Simulation summary

r2SCAN gives MgZr2Sn (I4/mmm) an electrons per atom (filled shells, Zr 4d) of 3.3, a band centre from the Fermi level (filled shells, Zr 4d) of -1.41 eV, an electrons per atom (filled shells, Sn 5s) of 1.4, a band centre from the Fermi level (filled shells, Sn 5s) of -7.99 eV, an electrons per atom (filled shells, Sn 5p) of 3.4 and a band centre from the Fermi level (filled shells, Sn 5p) of -2.77 eV.

r2SCAN gives La<sub>3</sub>Ag<sub>4</sub>In<sub>4</sub> (#71) a net magnetic moment of 0.09 μB/atom.

r2SCAN predicts that brownmillerite Sr<sub>2</sub>In<sub>2</sub>O<sub>5</sub> (#46) has a net magnetic moment of 0.00 μB/atom.

r2SCAN gives MgZrTi (Cmcm) a shear modulus of 29.5 GPa, a Young's modulus of 77.5 GPa, a Poisson ratio of 0.31, a density of 4.27 g/cm³, a hydrostatic bulk modulus of 68.5 GPa and a universal anisotropy index of 7.4.

r2SCAN predicts that Nb<sub>5</sub>GaGe<sub>2</sub> (#140) has a resistivity times mean free path along worst axis of 23.0 ×10⁻¹⁶ Ω m².

r2SCAN gives Pb<sub>4</sub>Zr<sub>3</sub>TiO<sub>12</sub> (#8) a strongest Raman line of 147 cm-1, a strongest Raman line percent of area of 16, a strongest Raman line efficiency of 280 ×10⁻⁹ per cm per sr, a total Raman efficiency of 1800 ×10⁻⁹ per cm per sr and a mean electronic permittivity of 5.60.

r²SCAN+rVV10 with HSE06 band edges gives the P4<sub>1</sub>2<sub>1</sub>2 TeO<sub>2</sub>(110)/F-43m GaP(111)B heterojunction a valence offset (film less substrate) of -2.20 eV and a conduction offset (film less substrate) of -0.285 eV.

HSE06 gives Mn2OF3 (Pnma) a computed band gap of 2.66 eV.

r2SCAN predicts that CrNi9Al2 (P4/mmm) (remark: metallic, and in good metals electrons carry most of the heat) has a bulk over shear modulus of 1.96, a longitudinal sound speed of 6.48 km/s, a transverse sound speed of 3.57 km/s, a mean sound speed of 3.98 km/s, a Debye temperature of 534 K and a minimum lattice thermal conductivity of 1.5 W/(m K).

HSE06 predicts that SrPbI<sub>4</sub> (#10) has a computed band gap of 3.57 eV.

r2SCAN predicts that CaBi2SnO8 (Cmmm) (at 300 K) has a frequency below which heat is carried (50%) of 62 cm-1 and a frequency below which heat is carried (90%) of 154 cm-1.

r2SCAN gives YMg6Ag2 (P4/mmm) an interband ε2 (0.5 eV) of 83, an interband ε2 (0.75 eV) of 34, an interband ε2 (1 eV) of 24, an interband ε2 (1.25 eV) of 30, an interband ε2 (1.5 eV) of 30 and an interband ε2 (2 eV) of 19.